According to GW (G0W0 from r2SCAN), Si5O(PO4)6 in R-3 has a computed band gap of 9.77 eV.